Crystal	Symmetry	System	Method	Remark	Result	experiment
HfSnSe4	C2/m	at 300 K	r2SCAN+rVV10	-	lattice thermal conductivity κL in the a direction 1.0 W/mK; b-axis lattice thermal conductivity 4.9 W/mK; c-axis lattice thermal conductivity 2.8 W/mK	-
In2GeS4	Pnma	at 300 K	r²SCAN	-	lattice thermal conductivity κL in the a direction 1.1 W/mK; b-axis lattice thermal conductivity 3.8 W/mK; c-axis lattice thermal conductivity 1.9 W/mK	-
In2AsP	P-4m2	at 300 K	r2SCAN+rVV10	-	phonon thermal conductivity (κph) 38 W/mK; isotopically pure lattice thermal conductivity 38 W/mK; lattice thermal conductivity at a crystallite size of 100 nm 8.0 W/mK; thermal diffusivity of the lattice 26 mm²/s; constant-volume volumetric heat capacity ρc_v 1.44 MJ/(m³ K); specific-heat-weighted anharmonic phonon linewidth in percent of frequency 0.82	-
GeSe2	Fdd2	at 300 K	r2SCAN+rVV10	-	phonon thermal conductivity (κph) 0.48 W/mK; isotopically pure lattice thermal conductivity 0.49 W/mK; lattice thermal conductivity at a crystallite size of 100 nm 0.43 W/mK; thermal diffusivity of the lattice 0.36 mm²/s; constant-volume volumetric heat capacity ρc_v 1.33 MJ/(m³ K); specific-heat-weighted anharmonic phonon linewidth in percent of frequency 4.0	-
AgCuVO4	I-4	at 300 K	r²SCAN	-	phonon thermal conductivity (κph) 1.9 W/mK; isotopically pure lattice thermal conductivity 1.9 W/mK; lattice thermal conductivity at a crystallite size of 100 nm 1.6 W/mK; thermal diffusivity of the lattice 0.78 mm²/s; constant-volume volumetric heat capacity ρc_v 2.36 MJ/(m³ K); specific-heat-weighted anharmonic phonon linewidth in percent of frequency 4.3	-
CsHoCoSe3	Cmcm	at 300 K	r2SCAN+rVV10	-	lattice thermal conductivity κL in the a direction 2.9 W/mK; b-axis lattice thermal conductivity 0.75 W/mK; c-axis lattice thermal conductivity 1.4 W/mK	-
scheelite-type CaWO4	-	at 300 K	r²SCAN	-	lattice thermal conductivity κL in the a direction 2.9 W/mK; b-axis lattice thermal conductivity 2.9 W/mK; c-axis lattice thermal conductivity 2.6 W/mK	thermal conductivity 4.6 W/(m K) (single crystal)
Ba2Mn2O5	Pbam	at 300 K	r2SCAN+U	-	phonon thermal conductivity (κph) 6.3 W/mK; isotopically pure lattice thermal conductivity 6.3 W/mK; lattice thermal conductivity at a crystallite size of 100 nm 4.1 W/mK; thermal diffusivity of the lattice 2.6 mm²/s; constant-volume volumetric heat capacity ρc_v 2.45 MJ/(m³ K); specific-heat-weighted anharmonic phonon linewidth in percent of frequency 1.8	-
CaFeGaO4	Cmcm	at 300 K	r2SCAN+U	-	lattice thermal conductivity κL in the a direction 14 W/mK; b-axis lattice thermal conductivity 10 W/mK; c-axis lattice thermal conductivity 28 W/mK	-
CrSb2S6	C2/m	at 600 K	r2SCAN+rVV10	metallic, and in good metals electrons carry most of the heat; the lattice part leaves out scattering by electrons, so may be too high	phonon thermal conductivity (κph) 3.3 W/mK; isotopically pure lattice thermal conductivity 3.4 W/mK; lattice thermal conductivity at a crystallite size of 100 nm 2.4 W/mK; thermal diffusivity of the lattice 1.8 mm²/s; constant-volume volumetric heat capacity ρc_v 1.85 MJ/(m³ K); specific-heat-weighted anharmonic phonon linewidth in percent of frequency 3.7	-
Cu2HgSiTe3Se	Cm	at 300 K	r2SCAN+rVV10	-	lattice thermal conductivity κL in the a direction 1.9 W/mK; b-axis lattice thermal conductivity 1.8 W/mK; c-axis lattice thermal conductivity 1.6 W/mK	-
epsilon-In2S3	-	at 600 K	r²SCAN	-	phonon thermal conductivity (κph) 1.9 W/mK; isotopically pure lattice thermal conductivity 1.9 W/mK; lattice thermal conductivity at a crystallite size of 100 nm 1.4 W/mK; thermal diffusivity of the lattice 1.0 mm²/s; constant-volume volumetric heat capacity ρc_v 1.82 MJ/(m³ K); specific-heat-weighted anharmonic phonon linewidth in percent of frequency 6.4	-
Sr4SnSe5	I4	at 600 K	r2SCAN+rVV10	-	lattice thermal conductivity κL in the a direction 1.5 W/mK; b-axis lattice thermal conductivity 1.5 W/mK; c-axis lattice thermal conductivity 1.5 W/mK	-
CaHI	P4/nmm	at 600 K	r2SCAN+rVV10	-	phonon thermal conductivity (κph) 1.7 W/mK; isotopically pure lattice thermal conductivity 1.7 W/mK; lattice thermal conductivity at a crystallite size of 100 nm 1.4 W/mK; thermal diffusivity of the lattice 1.1 mm²/s; constant-volume volumetric heat capacity ρc_v 1.57 MJ/(m³ K); specific-heat-weighted anharmonic phonon linewidth in percent of frequency 7.9	-
AgAlTeSe	Cc	at 300 K	r2SCAN+rVV10	-	lattice thermal conductivity κL in the a direction 1.1 W/mK; b-axis lattice thermal conductivity 0.92 W/mK; c-axis lattice thermal conductivity 1.0 W/mK	-
SmB3O6	C2/c	at 300 K	r²SCAN	-	phonon thermal conductivity (κph) 4.9 W/mK; isotopically pure lattice thermal conductivity 5.0 W/mK; lattice thermal conductivity at a crystallite size of 100 nm 4.1 W/mK; thermal diffusivity of the lattice 2.1 mm²/s; constant-volume volumetric heat capacity ρc_v 2.37 MJ/(m³ K); specific-heat-weighted anharmonic phonon linewidth in percent of frequency 1.8	-
Mg2FeTaO6	R3	at 600 K	r2SCAN+U	-	phonon thermal conductivity (κph) 3.8 W/mK; isotopically pure lattice thermal conductivity 3.8 W/mK; lattice thermal conductivity at a crystallite size of 100 nm 2.8 W/mK; thermal diffusivity of the lattice 1.0 mm²/s; constant-volume volumetric heat capacity ρc_v 3.61 MJ/(m³ K); specific-heat-weighted anharmonic phonon linewidth in percent of frequency 3.9	-
Ga2TeSeS	Cc	at 600 K	r2SCAN+rVV10	-	lattice thermal conductivity κL in the a direction 2.0 W/mK; b-axis lattice thermal conductivity 1.7 W/mK; c-axis lattice thermal conductivity 2.7 W/mK	-
SrCa4S5	C2/m	at 600 K	r²SCAN	-	phonon thermal conductivity (κph) 4.3 W/mK; isotopically pure lattice thermal conductivity 4.3 W/mK; lattice thermal conductivity at a crystallite size of 100 nm 3.2 W/mK; thermal diffusivity of the lattice 2.5 mm²/s; constant-volume volumetric heat capacity ρc_v 1.69 MJ/(m³ K); specific-heat-weighted anharmonic phonon linewidth in percent of frequency 2.2	-
BiMgRuO6	P-31c	at 600 K	r²SCAN	-	phonon thermal conductivity (κph) 2.3 W/mK; isotopically pure lattice thermal conductivity 2.3 W/mK; lattice thermal conductivity at a crystallite size of 100 nm 1.9 W/mK; thermal diffusivity of the lattice 0.70 mm²/s; constant-volume volumetric heat capacity ρc_v 3.24 MJ/(m³ K); specific-heat-weighted anharmonic phonon linewidth in percent of frequency 5.5	-
K2Pd(SO4)2	P-1	at 300 K	r²SCAN	-	b-axis lattice thermal conductivity 1.1 W/mK	-
brownmillerite Ca2Al2O5	-	at 300 K	r²SCAN	-	phonon thermal conductivity (κph) 5.5 W/mK; isotopically pure lattice thermal conductivity 5.5 W/mK; lattice thermal conductivity at a crystallite size of 100 nm 4.0 W/mK; thermal diffusivity of the lattice 2.1 mm²/s; constant-volume volumetric heat capacity ρc_v 2.67 MJ/(m³ K); specific-heat-weighted anharmonic phonon linewidth in percent of frequency 3.3	-
ZnIn2SnSb4	I-42m	at 300 K	r2SCAN+rVV10	-	phonon thermal conductivity (κph) 11 W/mK; isotopically pure lattice thermal conductivity 11 W/mK; lattice thermal conductivity at a crystallite size of 100 nm 4.4 W/mK; thermal diffusivity of the lattice 9.1 mm²/s; constant-volume volumetric heat capacity ρc_v 1.22 MJ/(m³ K); specific-heat-weighted anharmonic phonon linewidth in percent of frequency 0.93	-
HfFeRuSn	F-43m	at 300 K	r²SCAN	-	phonon thermal conductivity (κph) 18 W/mK; isotopically pure lattice thermal conductivity 20 W/mK; lattice thermal conductivity at a crystallite size of 100 nm 11 W/mK; thermal diffusivity of the lattice 7.2 mm²/s; constant-volume volumetric heat capacity ρc_v 2.47 MJ/(m³ K); specific-heat-weighted anharmonic phonon linewidth in percent of frequency 0.35	-
MgAs2O6	P-31m	at 300 K	r²SCAN	-	phonon thermal conductivity (κph) 20 W/mK; isotopically pure lattice thermal conductivity 20 W/mK; lattice thermal conductivity at a crystallite size of 100 nm 13 W/mK; thermal diffusivity of the lattice 7.0 mm²/s; constant-volume volumetric heat capacity ρc_v 2.80 MJ/(m³ K); specific-heat-weighted anharmonic phonon linewidth in percent of frequency 0.89	-
Hf2Se3S	P-3m1	at 600 K	r2SCAN+rVV10	-	lattice thermal conductivity κL in the a direction 4.8 W/mK; b-axis lattice thermal conductivity 4.8 W/mK; c-axis lattice thermal conductivity 1.1 W/mK	-
ZnIn2CrO6	P1	at 600 K	r2SCAN+U	-	phonon thermal conductivity (κph) 2.7 W/mK; isotopically pure lattice thermal conductivity 2.7 W/mK; lattice thermal conductivity at a crystallite size of 100 nm 2.2 W/mK; thermal diffusivity of the lattice 0.79 mm²/s; constant-volume volumetric heat capacity ρc_v 3.43 MJ/(m³ K); specific-heat-weighted anharmonic phonon linewidth in percent of frequency 5.6	-
Mg3(BO3)F3	P63/m	at 300 K	r²SCAN	-	lattice thermal conductivity κL in the a direction 8.6 W/mK; b-axis lattice thermal conductivity 8.6 W/mK; c-axis lattice thermal conductivity 22 W/mK	-
MnB2O4	C2/c	at 600 K	r2SCAN+U	-	phonon thermal conductivity (κph) 5.9 W/mK; isotopically pure lattice thermal conductivity 6.0 W/mK; lattice thermal conductivity at a crystallite size of 100 nm 5.1 W/mK; thermal diffusivity of the lattice 1.5 mm²/s; constant-volume volumetric heat capacity ρc_v 4.04 MJ/(m³ K); specific-heat-weighted anharmonic phonon linewidth in percent of frequency 2.9	-
BiInTe	Pnma	at 600 K	r2SCAN+rVV10	-	lattice thermal conductivity κL in the a direction 0.92 W/mK; b-axis lattice thermal conductivity 1.9 W/mK; c-axis lattice thermal conductivity 0.55 W/mK	-
ordered CuGa0.5Al0.5Te2	I-4	at 300 K	r2SCAN+rVV10	-	phonon thermal conductivity (κph) 12 W/mK; isotopically pure lattice thermal conductivity 12 W/mK; lattice thermal conductivity at a crystallite size of 100 nm 4.6 W/mK; thermal diffusivity of the lattice 8.3 mm²/s; constant-volume volumetric heat capacity ρc_v 1.46 MJ/(m³ K); specific-heat-weighted anharmonic phonon linewidth in percent of frequency 0.98	-
MgCoPdO4	Imma	at 300 K	r2SCAN+U	-	phonon thermal conductivity (κph) 24 W/mK; isotopically pure lattice thermal conductivity 24 W/mK; lattice thermal conductivity at a crystallite size of 100 nm 11 W/mK; thermal diffusivity of the lattice 8.6 mm²/s; constant-volume volumetric heat capacity ρc_v 2.82 MJ/(m³ K); specific-heat-weighted anharmonic phonon linewidth in percent of frequency 0.96	-